- C10H14N4S2 in P21/c, no. 14: hybrid DFT (HSE06) computed smallest direct band-gap energy Eg,dir 4.45 eV, computed band gap including spin-orbit coupling 4.27 eV
- BaY2O4 in Pnma, no. 62: GW (G0W0 from r2SCAN) computed energy gap 5.48 eV
- α-V2O5 in Pmmn, at 600 K: r2SCAN+rVV10 heat-carrier mean free path (median) 5.0 nm, median speed of heat-carrying phonons 3.3 km/s, median relaxation time of heat-carrying phonons 1.5 ps
- K2[B(OH)3](C2O4) in Pnma: r2SCAN+rVV10 shifted to the HSE06 gap long-wavelength refractive index 1.53, clamped-ion dielectric permittivity ε(∞) 2.34, index of refraction n for 589 nm light 1.54, long-wavelength birefringence 0.183, 589 nm birefringence 0.194, Abbe number 64
- bixbyite In2O3, Hf_In–Zn_In complex: DFT (r2SCAN) donor level (+/0) above Ev 0.19 eV
- CaRuF6 in R-3: DFT (r2SCAN) Ca-site Vzz -1.13 ×10²¹ V/m², asymmetry parameter of the electric field gradient at Ca 0.11, Ca quadrupolar coupling magnitude 1.12 MHz, Ca NQR frequency ν_NQR (highest line) 0.240 MHz, Ru-site Vzz 25.0 ×10²¹ V/m², asymmetry parameter of the electric field gradient at Ru 0.05
- Zr5IrZn4 in P4/mmm: DFT (r2SCAN) ρλ figure of merit along the worst transport axis 46.6 ×10⁻¹⁶ Ω m²
- Li2BaSe2 in I4/mmm, no. 139: DFT (r2SCAN) computed energy gap 2.12 eV